Computed values

compound	space group	theory	calculated bandgap [eV]
IrScSi	P-62m, no. 189	r2SCAN	0.00